DFT results

Calculations on Ag2Ni3F8 (C2/m) with r2SCAN+U yield a magnetisation of 0.40 T.